DFT results

monoclinic Sr$_{2}$Mn$_{3}$O$_{8}$ (C2/m, #12) by GW (G₀W₀@r²SCAN) → theoretical band gap 3.1 eV
In3Ga2P4Sb (Cm), +2.25% shear strain between [100] and [010] by r2SCAN meta-GGA → theoretical band gap 0.8 eV
monoclinic Pb$_{2}$Sn$_{2}$HgS$_{5}$ (Cm, #8) by r²SCANh → theoretical band gap 1.2 eV
tetragonal RuZnSn (I4/mmm, #139) by r2SCAN meta-GGA → theoretical band gap 0.0 eV
orthorhombic CaNi$_{2}$Fe(PO$_{4}$)$_{3}$ (Imma, #74) by HSE06 hybrid DFT → theoretical band gap 3.4 eV
monoclinic Sc$_{4}$AsTe$_{3}$Se (Cm, #8) by GGA-PBEsol → theoretical band gap 0.0 eV
triclinic Nb$_{2}$O$_{5}$ (P$\bar{1}$, #2) by QSGW → theoretical band gap 5.2 eV; vs measured: Nb2O5 (phase not stated): band gap 3.4 eV (approximate)
rhombohedral Tl$_{4}$HfTe$_{4}$ (R$\bar{3}$, #148) by r²SCAN+rVV10 → theoretical band gap 0.6 eV
RbMgBi (P4/nmm), (100) surface, 4.9 Å film by HISS → theoretical band gap 1.4 eV
Rb2LaBiTeS3 (Pm) by HSE06 hybrid DFT → theoretical band gap 2.7 eV
orthorhombic La$_{3}$Ni$_{2}$Sn$_{3}$ (Cmcm, #63) by r2SCAN meta-GGA → theoretical band gap 0.0 eV
orthorhombic Pb$_{2}$GeZnTe$_{4}$ (Cmmm, #65) by HSE06 hybrid DFT → theoretical band gap 0.0 eV
La2Pd2Cu (C2/m) by r2SCAN meta-GGA → theoretical band gap 0.0 eV
Bi2TeS5 (Cmcm) by HSE06 hybrid DFT → theoretical band gap 0.7 eV
monoclinic Cu(BF$_{4}$)$_{2}$ (C2/m, #12) by r²SCAN+U+rVV10 → theoretical band gap 2.9 eV
monoclinic Hg$_{3}$Se$_{2}$Br$_{2}$ (C2/m, #12) by HSE06+D3 → theoretical band gap 2.3 eV; vs measured: band gap 2.22 eV (direct)
trigonal Hg$_{3}$ZnS$_{2}$Te$_{2}$ (P3m1, #156) by HSE06 hybrid DFT (remark: doubtful: the run may have ended in a false, metastable or unconverged electronic or spin state) → theoretical band gap 0.2 eV
(110) tetragonal SnS surface (I4/m, #87), 11.8 Å film by HISS → theoretical band gap 2.1 eV; vs measured: bulk SnS (orthorhombic, Pnma): band gap 1.08 eV (single crystal, 300 K, indirect, optical absorption)
orthorhombic PdPt$_{2}$S$_{3}$ (Pmmm, #47) by HSE06 hybrid DFT → theoretical band gap 1.2 eV
cubic Ba$_{2}$FePtO$_{6}$ (Fm$\bar{3}$m, #225), -0.8% biaxial strain in the (110) plane by HSE06 hybrid DFT → theoretical band gap 0.0 eV
Hg5SnSTeSe4 (Cm) by EV93 → theoretical band gap 0.0 eV
tetragonal Sr$_{2}$FeNbO$_{6}$ (I4/m, #87) by evGW0@r²SCAN (remark: not the ground state) → theoretical band gap 3.1 eV; vs measured: Sr2FeNbO6 (cubic double perovskite, Fm-3m): band gap 2.06 eV
MgPd2As, (001) film, about 8 Å thick (on the ordered crystal's own axes), with Cd for the outermost Mg by r2SCAN meta-GGA → theoretical band gap 0.0 eV
triclinic NiGa$_{8}$Sn$_{7}$F$_{40}$ (P1, #1) by HSE06 hybrid DFT → theoretical band gap 4.2 eV
trigonal BaMgO$_{2}$ (P3$_{1}$21, #152) by HSE06 hybrid DFT → theoretical band gap 4.8 eV
KCaClBr2 (Cmcm), (100) surface, 8.4 Å film by HSE06 hybrid DFT → theoretical band gap 4.7 eV
AgICl6 (Fm-3m) by SCAN0 → theoretical band gap 1.3 eV
tetragonal CdS (I4/m, #87) by r²SCAN+rVV10 → theoretical band gap 1.7 eV; vs measured: CdS (phase not stated): band gap 2.43 eV (298 K, direct, bulk value)
rhombohedral KTlSe (R3m, #160) by DD-r²SCANH with spin-orbit coupling → theoretical band gap 2.2 eV
monoclinic ZrSHBr (Cm, #8) by DD-r²SCANH → theoretical band gap 3.3 eV
K3Sm2ErO6 (#12) by r2SCAN meta-GGA (remark: 4f levels left out) → theoretical band gap 4.3 eV
Mg4ZnSe5 (P21) by HSE06 hybrid DFT → theoretical band gap 3.5 eV